First-principles data

Task: estimate the r²SCAN+U result for the (001) surface of Ca2GaMoO6 (P21/c) (ending in half a plane of Ca2O2 over 2 O).
Answer: calculated gap at face 1.10 eV

Task: estimate the r²SCAN result for the (101) surface of LiBeP (P4/nmm) (ending in Li over Be).
Answer: calculated gap at face 1.52 eV

Task: estimate the r²SCAN result for the (100) surface of SrSc2S4 (Pnma) (ending in Sr over S).
Answer: calculated gap at face 1.72 eV

Task: estimate the r²SCAN result for the Pd₃PtS₄ (100) surface (P4₂/m, No. 84) (outermost layer half a plane of Pd, subsurface Pd and 2 S).
Answer: calculated gap at face 0.00 eV

Q: What does r²SCAN give for the barium zinc pyrophosphate (001) surface (P-1, No. 2) (outermost layer BaO, subsurface 2 O)?
A: The calculated gap at face is 4.67 eV.

Q: What does r²SCAN give for the Ca₃SiO (121) surface (Imma, No. 74) (outermost layer 2 Ca, subsurface Ca) (remark: The ionisation energy lies outside the usual range, so it may be wrong)?
A: The calculated gap at face is 0.15 eV.

Q: What does r²SCAN give for the BiMoO₄F (11-1) surface (C2/m, No. 12) (outermost layer O, subsurface Mo, O and 2 O)?
A: The calculated gap at face is 3.77 eV.

Q: What does r²SCAN give for the (111) surface of Cu3V2O8 (P21/c) (ending in O (out of 3 O) over Cu, O, 2 O (out of 3 O) and V)?
A: The calculated gap at face is 0.51 eV.

Task: estimate the r²SCAN+rVV10 result for the AgInTeSe (010) surface (Cc, No. 9) (outermost layer InTeSe, subsurface Ag).
Answer: calculated gap at face 0.44 eV

Q: What does r²SCAN give for the Ge(SO₃)₂ (10-1) surface (P2₁/c, No. 14) (outermost layer O, subsurface O)?
A: The calculated gap at face is 3.23 eV.

Q: What does r²SCAN give for the (31-40) surface of Ba3InCl3F6 (P63/m) (ending in 2 Cl over BaCl (out of BaClF6), 2 F (out of BaClF6), Ba, Ba, In, 2 Cl, BaClF4 (out of BaClF6), 6 F (out of BaClF6) and Ba)?
A: The calculated gap at face is 4.76 eV.

Task: estimate the r²SCAN result for the ST12 germanium (100) surface (outermost layer Ge, subsurface Ge, Ge and Ge).
Answer: calculated gap at face 0.32 eV

Task: estimate the r²SCAN+rVV10 result for the (101) surface of C20H28N8Na2NiO6 (P-1) (ending in 2 H over C2NH2 (out of C4ONH5), NH2, C, H, C, NH2, C2OH3 (out of C4ONH5), C2N, C2OH and O).
Answer: calculated gap at face 2.04 eV

Task: estimate the r²SCAN result for the (10-14) surface of AgMgF3 (R-3c) (ending in F over AgMgF).
Answer: calculated gap at face 2.43 eV

Q: What does r²SCAN give for the (102) surface of BaCuTeF (P4/nmm) (ending in CuF over BaTe)?
A: The calculated gap at face is 0.96 eV.

Q: What does r²SCAN+rVV10 give for the niobium tetrachloride (20-1) surface (C2/m, No. 12) (outermost layer 3 Cl, subsurface Cl)?
A: The calculated gap at face is 1.23 eV.

Q: What does r²SCAN+rVV10 give for the BaAgSb (0001) surface (P6₃/mmc, No. 194) (outermost layer half a plane of Ba, subsurface AgSb) (remark: The ionisation energy lies outside the usual range, so it may be wrong)?
A: The calculated gap at face is 0.00 eV.